First-principles data

Crystal & Symmetry & System & Theory & v_median of heat carriers along the axis of smallest κ [km/s] & Median phonon scattering time for heat-carrying modes in the direction of poorest heat conduction [ps] \\
\hline
Ba₃Sc₂O₅Te & P4/mmm & at 600 K & r2SCAN & 1.8 & 9.0 \\